DFT results

[r2SCAN with HSE06 band edges] PbUO2(SeO3)2 (Pmc21), N on O's site, site 4c at 0.35 0.35 0.61, in the growth that favours it most: E_form at the VBM (q = +3) = 0.76 eV, E_form at the VBM (q = 0) = 4.20 eV, E_form at the VBM (q = -1) = 5.61 eV
[r2SCAN with HSE06 band edges] magnesium tin oxide (MgSn2O5) (Cmcm), Mg vacancy, defect formation energy minimized over growth conditions: E_form at the VBM (q = +3) = 2.21 eV, E_form at the VBM (q = +1) = 2.53 eV, E_form at the VBM (q = 0) = 4.10 eV, E_form at the VBM (q = -1) = 5.68 eV, E_form at the VBM (q = -2) = 8.32 eV
[r2SCAN with HSE06 band edges] barium lanthanum zinc oxide (BaLa2ZnO5) (I4/mcm), Zn vacancy, defect formation energy minimized over growth conditions (remark: further charges may be stable): E_form at the VBM (q = +2) = 1.22 eV, E_form at the VBM (q = 0) = 2.84 eV, E_form at the VBM (q = -2) = 4.81 eV
[r2SCAN with HSE06 band edges] fergusonite LaNbO4 (C2/c), interstitial La, in the growth that favours it most: E_form at the VBM (q = +3) = -5.93 eV, E_form at the VBM (q = +2) = -2.41 eV
[r2SCAN+rVV10 with HSE06 band edges] In2AlSb3 (I-4m2), interstitial H, in the growth that favours it most: E_form at the VBM (q = +1) = 1.42 eV, E_form at the VBM (q = -1) = 2.15 eV
[r2SCAN with HSE06 band edges] silver bismuth oxide (Ag3BiO3) (I41), O vacancy, Wyckoff site 8b, x = 0.04, y = 0.91, z = 0.66, at equilibrium with the host's decomposition phases (remark: further charges may be stable): E_form at the VBM (q = +2) = -0.14 eV, E_form at the VBM (q = +1) = 0.88 eV, E_form at the VBM (q = 0) = 1.94 eV, E_form at the VBM (q = -1) = 4.39 eV, E_form at the VBM (q = -2) = 6.14 eV
[r2SCAN with HSE06 band edges] scandium tungsten oxide (Sc6WO12) (R-3), C on the O site, Wyckoff position 18f (0.02, 0.18, 0.88), at the chemical potential limit most favorable to the defect (remark: further charges may be stable): E_form at the VBM (q = +4) = -6.45 eV, E_form at the VBM (q = +3) = -3.54 eV, E_form at the VBM (q = +1) = 1.97 eV, E_form at the VBM (q = 0) = 4.44 eV, E_form at the VBM (q = -1) = 7.90 eV
[r2SCAN with HSE06 band edges] ordered Cd0.75Zn0.25S (P-43m), In on the Cd site, defect formation energy minimized over growth conditions: E_form at the VBM (q = +1) = -1.71 eV, E_form at the VBM (q = 0) = 0.59 eV